AgCrP2S6 (P2/c), (100) surface, ending in S over 2 S by r²SCAN+rVV10 → outward shift δz of outer S atoms with respect to mid-slab 0.04 Å
PtSnTe(210) surface (P2_13), Te termination above Pt by r²SCAN → outward shift δz of outer Te atoms with respect to mid-slab 0.22 Å
BaAu2Al(101) surface (Pnma), Au termination above Ba and Au by r²SCAN → outward shift δz of outer Au atoms with respect to mid-slab -0.23 Å
Ce2Pt2Cd(201) surface (P4/mbm), a half-occupied layer of Cd termination above Ce by r²SCAN → outward shift δz of outer Cd atoms with respect to mid-slab -0.31 Å
Ca5Zn4(001) surface (C2/m), a half-occupied layer of Ca termination above CaZn by r²SCAN → outward shift δz of outer Ca atoms with respect to mid-slab 0.18 Å
Ti2Rh6B(110) surface (Fm-3m), 2 Rh termination above Ti2Rh2B by r²SCAN → outward shift δz of outer Rh atoms with respect to mid-slab -0.14 Å
Heusler Pd2TiSn (Fm-3m), (110) surface, ending in Pd2TiSn over Pd2TiSn by r²SCAN → outward shift δz of outer Pd atoms with respect to mid-slab -0.14 Å, outward shift δz of outer Ti atoms with respect to mid-slab -0.08 Å, outward shift δz of outer Sn atoms with respect to mid-slab 0.17 Å
BaYCuS3(130) surface (Cmcm), Cu termination above Ba by r²SCAN → outward shift δz of outer Cu atoms with respect to mid-slab -0.50 Å
Sr3Cu2Zn2As4(10-11) surface (P-3m1), Sr (out of SrAs) termination above Cu, As (out of SrAs) and As by r²SCAN → outward shift δz of outer Sr atoms with respect to mid-slab -0.26 Å
inverse perovskite Sc3AlC(110) surface, a half-occupied layer of Sc termination above ScAlC by r²SCAN → outward shift δz of outer Sc atoms with respect to mid-slab -0.39 Å
Sb2SeS2 (R-3m), (0001) surface, ending in S over Sb by r²SCAN+rVV10 → outward shift δz of outer S atoms with respect to mid-slab 0.00 Å
Fe3B2(100) surface (P4/mbm), Fe termination above B by r²SCAN → outward shift δz of outer Fe atoms with respect to mid-slab -0.16 Å
MgGa2SnAs4(001) surface (I-42m), a half-occupied layer of Ga termination above 2 As by r²SCAN+rVV10 → outward shift δz of outer Ga atoms with respect to mid-slab -1.21 Å
Ti3O(10-10) surface (P-31c), Ti4O termination above Ti4O2 by r²SCAN → outward shift δz of outer Ti atoms with respect to mid-slab -0.09 Å, outward shift δz of outer O atoms with respect to mid-slab -0.07 Å
ScMn2(110) surface (Cmcm), Sc2Mn termination above 2 Mn by r²SCAN → outward shift δz of outer Mn atoms with respect to mid-slab 0.07 Å, outward shift δz of outer Sc atoms with respect to mid-slab -0.09 Å
BaZnO2(100) surface (Cmcm), BaZnO2 termination above BaZnO2 by r²SCAN → outward shift δz of outer Ba atoms with respect to mid-slab -0.05 Å, outward shift δz of outer O atoms with respect to mid-slab -0.10 Å, outward shift δz of outer Zn atoms with respect to mid-slab -0.44 Å
Sn2S3(10-1) surface (P2_1/m), SnS termination above S by r²SCAN+rVV10 → outward shift δz of outer Sn atoms with respect to mid-slab -0.04 Å, outward shift δz of outer S atoms with respect to mid-slab 0.10 Å
Gd2Mo4O15(1-10) surface (P-1), O termination above Gd and O by r²SCAN → outward shift δz of outer O atoms with respect to mid-slab -0.10 Å
Mg4In2N(001) surface (I4_1/amd), In termination above Mg by r²SCAN → outward shift δz of outer In atoms with respect to mid-slab 0.03 Å
NbPt2Zn(101) surface (P4/mmm), a half-occupied layer of Zn termination above Pt by r²SCAN → outward shift δz of outer Zn atoms with respect to mid-slab -0.15 Å
Sc2SeS2 (Immm), (011) surface, ending in S over Sc by r²SCAN → outward shift δz of outer S atoms with respect to mid-slab -0.04 Å
La4Sn2O (I4/mmm), (001) surface, ending in La over Sn by r²SCAN → outward shift δz of outer La atoms with respect to mid-slab -0.04 Å
NaPr2OsO6 (P21/c), (11-3) surface, ending in O over 2 O by r²SCAN → outward shift δz of outer O atoms with respect to mid-slab -0.18 Å
Ba6SrZr(BO3)6(11-20) surface (R-3), a half-occupied layer of Ba2O2 termination above Ba by r²SCAN → outward shift δz of outer Ba atoms with respect to mid-slab -0.20 Å, outward shift δz of outer O atoms with respect to mid-slab -0.09 Å
TbMnSi(001) surface (P4/nmm), Tb termination above Si by r²SCAN → outward shift δz of outer Tb atoms with respect to mid-slab -0.18 Å
LaPd2Ge(010) surface (Pnma), Pd termination above LaGe by r²SCAN → outward shift δz of outer Pd atoms with respect to mid-slab -0.21 Å